crystal  space group  system  theory  result
WIn$_2$O$_6$  P2$_1$2$_1$2$_1$  -  r²SCAN  electrons per atom (filled shells, O 2p) 4.9; band centre from the valence band top (filled shells, O 2p) -2.12 eV
Pt3RhSe8  R-3m  -  r2SCAN+rVV10  computed layer band gap 0.00 eV
NpAc$_6$O$_{12}$  R$\bar{3}$  -  r2SCAN+U  nearest neighbours (Np–O) 2.10 Å; nearest neighbours (Ac–O) 2.44 Å
Rh$_6$RuTi  P4/mmm  -  r²SCAN  net moment 0.20 μB/atom
SnSc$_2$ZnN$_4$  Pm  on the lattice of ZnGa2SnN4  GGA-PBEsol  computed smallest direct gap 1.316 eV
ThGe2  Cmmm  -  r²SCAN  colour CIELAB (L*) 76; colour CIELAB (a*) -2; colour CIELAB (b*) 0.00; colour CIELAB (C*) 2
Sn$_2$AuCuSb$_2$  P$\bar{4}$m2  -  GGA-PBEsol  energy of mixing from AuSnSb and CuSnSb in the F-43m structure 10.04 meV/atom
Co$_6$BaAs$_4$  I4/mmm  -  r²SCAN  net moment 0.00 μB/atom
GdPSe$_3$S  P$\bar{1}$  -  r2SCAN+rVV10 shifted to the HSE06 gap  refractive index at long wavelengths 2.51; electronic permittivity 6.30; refractive index at 589 nm 2.70; birefringence at long wavelengths 0.183; birefringence at 589 nm 0.214; onset of direct absorption at 1 per μm 2.74 eV
C$_{17}$H$_{20}$O$_3$  P$\bar{1}$  -  r2SCAN+rVV10  mean electron mass 21.00 m_e
In$_2$AgSbTe$_2$  I$\bar{4}$m2  -  r2SCAN+rVV10  shear modulus 15.8 GPa; Young's modulus 42.5 GPa; Poisson ratio 0.34; density 5.83 g/cm³; hydrostatic bulk modulus 44.8 GPa; universal anisotropy index 0.74
SnCa$_2$S$_4$  Cmmm  -  r2SCAN+rVV10  elastic constant (C11) 74.9 GPa; elastic constant (C12) 23.8 GPa; elastic constant (C13) 29.3 GPa; elastic constant (C22) 95.4 GPa; elastic constant (C23) 23.9 GPa; elastic constant (C33) 112 GPa